Crystal; Symmetry; Case; Functional; Remark; Result
Ba3AsP2; P-62m; -; strained cells' levels (r2SCAN, without spin-orbit coupling); -; electrons' deformation potential 3.1 eV
Be3ZnAt8; C2; -; r2SCAN+rVV10; doubtful: it includes the strain energy of another functional's geometry; energy of formation -0.6 eV per atom
TiV2Ni6; Immm; -; r²SCAN; -; "shear modulus 71 GPa; Young's modulus 191 GPa"
PbIn2S4; Pnma; -; r2SCAN shifted to the HSE06 gap; -; "refractive index at 589 nm (along a) 3.32; refractive index at 589 nm (along b) 3.27; refractive index at 589 nm (along c) 3.31"
KNaGdTaO5; P4/nmm; -; r²SCAN; -; "shear modulus 43 GPa; Young's modulus 110 GPa"
Rh2NiCuAl4; Amm2; -; r²SCAN; -; volume 13 Å³ per atom
Hg8Zn4Se6TeS5; Cm; -; GGA-PBEsol; -; volume 26 Å³ per atom
La2Ni2SnSiAs2; P4mm; under biaxial strain of -1% in the (001) plane; HISS+SOC; -; density of states within about 0.2 eV of the Fermi level 0.388 states/eV per atom
CsAgPbF6; P312; -; r²SCAN; -; "energy above hull 42 meV/atom; cohesive energy 3.46 eV/atom; density 4.60 g/cm³; formation energy with spin-orbit coupling -2.129 eV/atom"
Cu2ZnSnS4; Pmn21; Er on Cu's site; HSE06; "further charges may be stable; 4f levels left out"; "transition level above valence band (+2/0) 0.63 eV; transition level below conduction band (+2/0) 0.59 eV"
YScTe; P4/nmm; (100) surface, 6.3 Å film; r²SCAN; -; "mean distance to the nearest neighbour 3.070 Å; distance between the film's outermost nuclei 4.517 Å; shortest distance between two atoms 3.041 Å"
triclinic BiNiO3; -; -; r2SCAN+U; -; sizes of spin moments (with spin-orbit coupling, Ni) 1.66 μB
AgMn5Cl12; C2/m; -; r2SCAN+U+rVV10 shifted to the HSE06 gap; -; "theoretical onset above band gap 0.03 eV; onset of direct absorption at 10 per μm 1.04 eV; direct absorption at 589 nm 0.72 per μm; efficiency of an ideal solar cell 0.5 μm thick by direct absorption 22.9 %"
Sr6YAl(BO3)6; R-3; magnesium substitutional on aluminum (Mg_Al); HSE06; further charges may be stable; "transition level above valence band (0/-1) 0.63 eV; transition level below conduction band (0/-1) 6.19 eV"
ZnCoSnO4; Imma; -; r2SCAN+U; -; "rms displacement along one axis at 298 K (Zn) 0.076 Å; rms displacement along one axis at 298 K (Co) 0.071 Å; rms displacement along one axis at 298 K (Sn) 0.060 Å; rms displacement along one axis at 298 K (O) 0.073 Å"
SrBiO2Cl; Cmcm; -; r²SCAN; -; "rms displacement along one axis at 298 K (Sr) 0.103 Å; rms displacement along one axis at 298 K (Bi) 0.092 Å; rms displacement along one axis at 298 K (O) 0.103 Å; rms displacement along one axis at 298 K (Cl) 0.146 Å"
CuMn2(PO4)2; P-1; -; r2SCAN+U; -; "field gradient Vzz (Cu) -7.58 ×10²¹ V/m²; field gradient's asymmetry (Cu) 0.05; quadrupole coupling size (Cu) 40.3 MHz; highest NQR line (Cu) 20.2 MHz; field gradient Vzz (Mn) 3.46 ×10²¹ V/m²; field gradient's asymmetry (Mn) 0.46"
Sc2InS; P63/mmc; (10-10) face; r²SCAN; on (10−10), with the saddle 0.14 eV below the gas; barrier to splitting gaseous NH3 in r2SCAN 0.00 eV
Na2HgGaF8; Cmmm; -; HSE06; -; "sizes of the largest moments within atomic spheres (Hg) 0.34 μB; sizes of the largest moments within atomic spheres (F) 0.17 μB"
ZrZnGe; I4/mmm; -; r²SCAN; -; "permittivity at 633 nm (ε1) 4.9; permittivity at 633 nm (ε2) 17"
FePt6Sn; P4/mmm; -; r²SCAN; -; energy of formation -0.3 eV per atom
La2Co2S5; Cmc21; -; HSE06+D3; -; theoretical band gap 1.9 eV
BaRh2Ge4S6; Pbca; -; r²SCAN; -; "rms displacement at 298 K (Ba, a) 0.100 Å; rms displacement at 298 K (Ba, b) 0.108 Å; rms displacement at 298 K (Ba, c) 0.103 Å; rms displacement at 298 K (Rh, a) 0.060 Å; rms displacement at 298 K (Rh, b) 0.060 Å; rms displacement at 298 K (Rh, c) 0.061 Å"
ZnF6; P-1; -; r2SCAN+rVV10; -; "elastic constant (C24) -1.4 GPa; elastic constant (C25) 0.9 GPa; elastic constant (C26) -0.5 GPa; elastic constant (C34) 4.4 GPa; elastic constant (C35) 10.9 GPa; elastic constant (C36) 3.1 GPa"